Q: What does PET-OMAD-S (machine-learned potential) give for hexagonal TiNb2N3 (P-6m2) (remark: without LO-TO splitting)?
A: The highest Γ-point phonon frequency is 616 cm⁻¹.

Q: What does r²SCAN give for orthorhombic NaBaFeH7 (C2221) (remark: without LO-TO splitting)?
A: The highest Γ-point phonon frequency is 1989 cm⁻¹.

Task: estimate the r²SCAN result for trigonal LaSiAsO6 (P312) (remark: without LO-TO splitting).
Answer: highest Γ-point phonon frequency 781 cm⁻¹

Task: estimate the r²SCAN result for monoclinic Pb2CuIn3S7 (Cm) (remark: without LO-TO splitting).
Answer: highest Γ-point phonon frequency 319 cm⁻¹